Simulation summary

CaIrInSn (space group Amm2, #38); r2SCAN; convex hull distance ΔE_hull: 0.0 meV atom⁻¹; cohesion energy: 4.33 eV atom⁻¹; density of states at the Fermi energy: 0.40 per eV per atom; band-structure Sommerfeld coefficient γ_band: 3.80 mJ/(mol K²); density: 8.66 g/cm³; formation energy per atom including spin-orbit coupling: -0.599 eV atom⁻¹
Na₃NpSn₂Se₆ (space group C2/m, #12); r²SCAN+rVV10; cohesion energy: 3.74 eV atom⁻¹; density of states at the Fermi energy: 0.32 per eV per atom; band-structure Sommerfeld coefficient γ_band: 9.0 mJ/(mol K²); density: 5.48 g/cm³; formation energy per atom including spin-orbit coupling: -1.109 eV atom⁻¹
La2HfO5 (space group Pnma); r2SCAN; entropy of lattice vibrations at 50 K: 14.4 J/(mol K); entropy of lattice vibrations at 100 K: 52.0 J/(mol K); entropy of lattice vibrations at 200 K: 127.2 J/(mol K); entropy of lattice vibrations at 298 K: 188.0 J/(mol K); entropy of lattice vibrations at 600 K: 312.0 J/(mol K); entropy of lattice vibrations at 1000 K: 410.4 J/(mol K)
LaAuO (space group P4/nmm, #129); r2SCAN; entropy of lattice vibrations at 50 K: 26.4 J/(mol K); entropy of lattice vibrations at 100 K: 53.4 J/(mol K); entropy of lattice vibrations at 200 K: 91.2 J/(mol K); entropy of lattice vibrations at 298 K: 117.0 J/(mol K); entropy of lattice vibrations at 600 K: 166.8 J/(mol K); entropy of lattice vibrations at 1000 K: 204.3 J/(mol K)
rhombohedral SbI₃ (space group R3̄, #148); r²SCAN+rVV10; Cv (T = 50 K): 66.8 J/(mol K); Cv (T = 100 K): 88.4 J/(mol K); Cv (T = 200 K): 96.8 J/(mol K); Cv (T = 298 K): 98.4 J/(mol K); Cv (T = 600 K): 99.6 J/(mol K); Cv (T = 1000 K): 99.6 J/(mol K); vs experiment: heat capacity = 97.57 J/(mol K) (298 K)
Hf2ZrTa3Cr6 (space group Cmmm); PBEsol+DMFT; electronic specific heat coefficient: 82.20 mJ/(mol K²)
WOsB₂ (space group P6̄m2, #187); r²SCAN, harmonic; r2SCAN upper-to-lower edge frequency ratio of the lowest phonon band gap (1 if no gap): 2.07; E_ZPE (r2SCAN): 72.0 meV atom⁻¹; r2SCAN vibrational entropy at 298 K: 73.6 J/(mol K)
Na₂BiNi₂O₆ (space group C2/m, #12); r²SCAN+U; density of states at the Fermi energy: 0.22 per eV per atom; band-structure Sommerfeld coefficient γ_band: 5.7 mJ/(mol K²); density: 5.79 g/cm³; formation energy per atom including spin-orbit coupling: -1.281 eV atom⁻¹